* Bi2(SO4)3 (space group C2/c): r²SCAN second-order elastic constant C44 25.7 GPa, second-order elastic constant C55 32.5 GPa, second-order elastic constant C66 18.2 GPa, second-order elastic constant C15 -0.8 GPa, second-order elastic constant C25 4.9 GPa, second-order elastic constant C35 3.0 GPa
* SrPd(SeO3)2 (space group C2/c), for T = 300 K: r²SCAN 50% thermal conductivity accumulation frequency at 100 nm grain size 54 cm^-1, 90% thermal conductivity accumulation frequency at 100 nm grain size 234 cm^-1